- HfTiTa2Pt2S12 [P1]: r2SCAN+D3(BJ) conventional cell volume 358.4 Å³, number of atoms in the cell 18
- InC [#194]: GGA-PBEsol conventional cell volume 63.44 Å³, number of atoms in the cell 4, volume per atom 15.86 Å³